First-principles data

compound  symmetry  functional  result
SrCuZn$_{2}$Al intermetallic  Imm2  DFT-r2SCAN  elastic constant C$_{11}$ 100 GPa; elastic constant C$_{12}$ 24.8 GPa; elastic constant C$_{13}$ 56.4 GPa; elastic constant C$_{22}$ 109 GPa; elastic constant C$_{23}$ 49.8 GPa; elastic constant C$_{33}$ 87.2 GPa
Cd$_{2}$ZnSe$_{2}$S  Cmc2$_{1}$  r2SCAN+rVV10  elastic constant C$_{44}$ 16.6 GPa; elastic constant C$_{55}$ 16.2 GPa; elastic constant C$_{66}$ 17.9 GPa
SrAg$_{6}$Al$_{6}$ intermetallic  Immm  DFT-r2SCAN  elastic constant C$_{11}$ 133 GPa; elastic constant C$_{12}$ 60.2 GPa; elastic constant C$_{13}$ 57.1 GPa; elastic constant C$_{22}$ 167 GPa; elastic constant C$_{23}$ 41.2 GPa; elastic constant C$_{33}$ 152 GPa
MnFe(BO$_{3}$)$_{2}$  P-1  r2SCAN+U  elastic constant C$_{24}$ 4.2 GPa; elastic constant C$_{25}$ 6.5 GPa; elastic constant C$_{26}$ 6.0 GPa; elastic constant C$_{34}$ -18.1 GPa; elastic constant C$_{35}$ 1.7 GPa; elastic constant C$_{36}$ 2.9 GPa
Y$_{2}$AgZn$_{3}$Al$_{4}$ intermetallic  P-4m2  DFT-r2SCAN  elastic constant C$_{11}$ 138 GPa; elastic constant C$_{12}$ 45.5 GPa; elastic constant C$_{13}$ 70.9 GPa; elastic constant C$_{33}$ 129 GPa; elastic constant C$_{44}$ 56.5 GPa; elastic constant C$_{66}$ 52.4 GPa
CaLa$_{2}$Se$_{4}$ (calcium lanthanum selenide)  Fd-3m  r2SCAN+rVV10  elastic constant C$_{11}$ 54.5 GPa; elastic constant C$_{12}$ 43.0 GPa; elastic constant C$_{44}$ 15.8 GPa
Nb(AsF$_{6}$)F$_{4}$  P-1  r2SCAN+rVV10  elastic constant C$_{44}$ 6.6 GPa; elastic constant C$_{55}$ 5.3 GPa; elastic constant C$_{66}$ 7.3 GPa; elastic constant C$_{14}$ 2.7 GPa; elastic constant C$_{15}$ -0.9 GPa; elastic constant C$_{16}$ -1.4 GPa
BiMoO$_{4}$F  P2$_{1}$/c  DFT-r2SCAN  elastic constant C$_{46}$ 6.0 GPa
BiTiS2  P2/c  DFT-r2SCAN  elastic constant C$_{46}$ -8.0 GPa
half-Heusler LiMgBi  F-43m  r2SCAN+rVV10 and r2SCAN  elastic constant C$_{11}$ 63.9 GPa; elastic constant C$_{12}$ 21.8 GPa; elastic constant C$_{44}$ 29.1 GPa
PtGeSe  Pca2$_{1}$  DFT-r2SCAN  elastic constant C$_{44}$ 62.9 GPa; elastic constant C$_{55}$ 65.9 GPa; elastic constant C$_{66}$ 63.9 GPa
K$_{2}$Hf$_{2}$O$_{5}$ (potassium hafnium oxide)  Pnna  DFT-r2SCAN  elastic constant C$_{44}$ 62.2 GPa; elastic constant C$_{55}$ 39.1 GPa; elastic constant C$_{66}$ 42.7 GPa
NiIrS$_{4}$ (nickel iridium sulfide)  P2$_{1}$/c  DFT-r2SCAN  elastic constant C$_{11}$ 308 GPa; elastic constant C$_{12}$ 52.0 GPa; elastic constant C$_{13}$ 50.1 GPa; elastic constant C$_{22}$ 249 GPa; elastic constant C$_{23}$ 64.1 GPa; elastic constant C$_{33}$ 221 GPa
C$_{7}$H$_{6}$Cl$_{2}$N$_{2}$S  P-1  r2SCAN+rVV10  elastic constant C$_{24}$ 0.1 GPa; elastic constant C$_{25}$ -3.0 GPa; elastic constant C$_{26}$ 0.0 GPa; elastic constant C$_{34}$ 2.5 GPa; elastic constant C$_{35}$ -11.4 GPa; elastic constant C$_{36}$ -0.2 GPa
NbP4O12  C2/c  DFT-r2SCAN  elastic constant C$_{11}$ 126 GPa; elastic constant C$_{12}$ 7.0 GPa; elastic constant C$_{13}$ 16.9 GPa; elastic constant C$_{22}$ 75.3 GPa; elastic constant C$_{23}$ 18.9 GPa; elastic constant C$_{33}$ 36.3 GPa
PtAuGa2  Pmc21  DFT-r2SCAN  elastic constant C$_{44}$ 62.6 GPa; elastic constant C$_{55}$ 66.0 GPa; elastic constant C$_{66}$ 62.3 GPa
C12H30IN6NaO6  R-3  r2SCAN+rVV10  elastic constant C$_{11}$ 38.0 GPa; elastic constant C$_{12}$ 16.0 GPa; elastic constant C$_{13}$ 3.7 GPa; elastic constant C$_{33}$ 30.0 GPa; elastic constant C$_{44}$ 3.4 GPa; elastic constant C$_{14}$ 0.2 GPa
Sr$_{3}$BiGaO$_{6}$ (strontium bismuth gallium oxide)  P2$_{1}$/c  DFT-r2SCAN  elastic constant C$_{46}$ 3.4 GPa
Mg$_{3}$NiGa$_{3}$ intermetallic  C2/m  DFT-r2SCAN  elastic constant C$_{46}$ 0.9 GPa
CaCoF$_{6}$ (calcium cobalt fluoride)  R-3  r2SCAN+U  elastic constant C$_{11}$ 42.6 GPa; elastic constant C$_{12}$ -0.6 GPa; elastic constant C$_{13}$ 19.4 GPa; elastic constant C$_{33}$ 61.0 GPa; elastic constant C$_{44}$ 35.3 GPa; elastic constant C$_{14}$ -16.5 GPa
U$_{3}$Fe$_{2}$Si$_{7}$ (uranium iron silicide)  Cmmm  DFT-r2SCAN  elastic constant C$_{11}$ 274 GPa; elastic constant C$_{12}$ 74.7 GPa; elastic constant C$_{13}$ 53.1 GPa; elastic constant C$_{22}$ 256 GPa; elastic constant C$_{23}$ 63.8 GPa; elastic constant C$_{33}$ 242 GPa
MoO3  Pna21  DFT-r2SCAN  elastic constant C$_{44}$ 58.5 GPa; elastic constant C$_{55}$ 41.1 GPa; elastic constant C$_{66}$ 28.3 GPa
LaCrMnC$_{2}$ (lanthanum chromium manganese carbide)  I-4m2  DFT-r2SCAN  elastic constant C$_{11}$ 213 GPa; elastic constant C$_{12}$ 81.5 GPa; elastic constant C$_{13}$ 84.8 GPa; elastic constant C$_{33}$ 265 GPa; elastic constant C$_{44}$ 56.6 GPa; elastic constant C$_{66}$ 115 GPa
Na$_{3}$NpO$_{4}$(OH)$_{2}$  Fdd2  DFT-r2SCAN  elastic constant C$_{44}$ 10.5 GPa; elastic constant C$_{55}$ 16.5 GPa; elastic constant C$_{66}$ 12.4 GPa
C12H8AgN2O4  P21/c  r2SCAN+rVV10  elastic constant C$_{46}$ -5.6 GPa
YFe$_{2}$Ga intermetallic  Pmma  DFT-r2SCAN  elastic constant C$_{44}$ 58.5 GPa; elastic constant C$_{55}$ 33.3 GPa; elastic constant C$_{66}$ 76.8 GPa
M-type lutetium tantalate  -  DFT-r2SCAN  elastic constant C$_{11}$ 306 GPa; elastic constant C$_{12}$ 95.5 GPa; elastic constant C$_{13}$ 166 GPa; elastic constant C$_{22}$ 260 GPa; elastic constant C$_{23}$ 98.8 GPa; elastic constant C$_{33}$ 307 GPa
La$_{2}$Pt$_{3}$ intermetallic  Immm  DFT-r2SCAN  elastic constant C$_{44}$ 15.3 GPa; elastic constant C$_{55}$ 31.1 GPa; elastic constant C$_{66}$ 32.0 GPa
Sr$_{3}$Ga$_{2}$P$_{4}$ (strontium gallium phosphide)  Pnnm  r2SCAN+rVV10  elastic constant C$_{11}$ 55.3 GPa; elastic constant C$_{12}$ 39.2 GPa; elastic constant C$_{13}$ 31.1 GPa; elastic constant C$_{22}$ 115 GPa; elastic constant C$_{23}$ 38.0 GPa; elastic constant C$_{33}$ 115 GPa
C8H12I2  C2/c  r2SCAN+rVV10  elastic constant C$_{46}$ 1.2 GPa
Ag$_{3}$NiF$_{6}$ (silver nickel fluoride)  P2$_{1}$/c  r2SCAN+U  elastic constant C$_{46}$ 7.7 GPa
Bi2ZnTiO6  Cm  r2SCAN+rVV10  elastic constant C$_{44}$ 32.6 GPa; elastic constant C$_{55}$ 36.7 GPa; elastic constant C$_{66}$ 27.8 GPa; elastic constant C$_{15}$ 7.6 GPa; elastic constant C$_{25}$ 6.0 GPa; elastic constant C$_{35}$ 8.5 GPa